orthorhombic I<sub>2</sub>O<sub>3</sub> [Cmcm] by r2SCAN+rVV10 => E<sub>f</sub> 0.01 eV/atom
tetragonal Y<sub>6</sub>Fe<sub>13</sub>Sb [I4/mcm] by DFT (r2SCAN) => crystal density 6.28 g/cm^3, energy relative to the most stable decomposition products -28 meV/atom, atomisation energy per atom 4.58 eV/atom, electronic density of states at the Fermi level N(E<sub>F</sub>) 0.53 per eV per atom
tetragonal LiGaGeSe<sub>4</sub> [I-4] by r2SCAN+rVV10 => E<sub>f</sub> -0.72 eV/atom
tetragonal Rb<sub>2</sub>NiFeCl<sub>6</sub> [P4/mmm] by r2SCAN+U+rVV10 => maximum local moment m<sub>max</sub> 3.56 μB, J<sub>s</sub> 0.00 T, energetic preference for ferromagnetism over the lowest-lying alternative ordering -101 meV per magnetic atom